DFT results

PET-MAD-S 1.6 (machine-learned potential) predicts that BaPdZnIn (space group R3m) has a volume of the conventional unit cell (hexagonal axes) of 321.3 Å³, a number of formula units Z of 3 and a volume per atom of 26.77 Å³.
DFT-PBEsol predicts that Mg3Ir2PtIn3 (space group P-62m) has a volume of the conventional unit cell of 156.9 Å³ and a number of atoms in the cell of 9.
optB86b-vdW predicts that AlB2-type scandium diboride (space group P6/mmm) has a volume of the conventional unit cell (Z = 1) of 29.93 Å³ and a volume per atom of 9.978 Å³.
PET-OMAD-S (machine-learned potential) predicts that Mg3Zn3S5Se (space group P1) has a volume of the conventional unit cell of 256.4 Å³ and a number of formula units Z of 1.
r2SCAN+U predicts that La2CuFeO6 (space group C2/m) has a volume of the conventional unit cell (Z = 2) of 236.2 Å³.
DFT (r2SCAN) gives PdS2F (space group C222_1) a volume of the conventional unit cell of 264.2 Å³ and a number of formula units Z of 4.
SCAN+rVV10 predicts that Ca2Pd3Ge (space group R-3m) has a volume of the conventional unit cell (hexagonal axes, 18 atoms) of 328.6 Å³.
r2SCAN+rVV10 gives CuHgO2 (space group P2_1/c) a volume of the conventional unit cell of 101.7 Å³, a number of atoms in the cell of 8 and a volume per atom of 12.71 Å³.
r2SCAN+rVV10 gives ZrCoSi (space group Pnma) a volume of the conventional unit cell (12 atoms) of 174.4 Å³.
PBE+U predicts that Cs2FeS2O8 (space group R-3m) has a volume of the conventional unit cell (hexagonal axes, Z = 3) of 664.2 Å³.
DFT (r2SCAN) gives Li3BaZn2 (space group Cmcm) a volume of the conventional unit cell (24 atoms) of 567.1 Å³.
DFT (LDA) predicts that selenium (Se) (space group C2) has a volume of the conventional unit cell (6 atoms) of 137.9 Å³.
DFT-PBEsol gives MgAu2SiS2Se2 (space group C2) a volume of the conventional unit cell of 356.9 Å³ and a number of formula units Z of 2.
DFT-PBEsol gives RbKAl2F8 (space group Cmmm) a volume of the conventional unit cell of 325.0 Å³ and a number of atoms in the cell of 24.
DFT-PBEsol gives Ta5Ru (space group C2/m) a volume of the conventional unit cell of 202.2 Å³, a number of atoms in the cell of 12 and a volume per atom of 16.85 Å³.
AM05 predicts that La2YLuO6 (space group P3m1) has a volume of the conventional unit cell of 143.6 Å³, a number of atoms in the cell of 10 and a volume per atom of 14.36 Å³.
hybrid DFT (HSE06) predicts that CsNd2CuSe4 (space group C2/m) has a volume of the conventional unit cell of 950.1 Å³ and a number of atoms in the cell of 32.
hybrid DFT (HSE06) predicts that calcium metagermanate (CaGeO3) (space group I4_1/a) has a volume of the conventional unit cell of 1944 Å³ and a number of formula units Z of 32.
DFT-PBEsol gives AgH (space group P63mc) a volume of the conventional unit cell of 43.39 Å³ and a number of atoms in the cell of 4.
r2SCAN+rVV10 predicts that NaSnC6 (space group P-1) has a volume of the conventional unit cell of 221.0 Å³, a number of atoms in the cell of 16 and a volume per atom of 13.81 Å³.
DFT (r2SCAN) gives Ag8Ga2Al3 (space group C2/m) a volume of the conventional unit cell of 458.6 Å³ and a number of atoms in the cell of 26.
r2SCAN+D3(BJ)-ATM gives Ti3ZnC (space group P6_3/mmc) a volume of the conventional unit cell of 138.2 Å³ and a number of formula units Z of 2.
MACE-MPA-0 (machine-learned potential) predicts that La4Al3InO12 (space group P-1) has a volume of the conventional unit cell (20 atoms) of 239.7 Å³.
PET-OMat-S (machine-learned potential) gives La2NiSiO6 (space group P4/mmm) a volume of the conventional unit cell of 112.7 Å³ and a number of atoms in the cell of 10.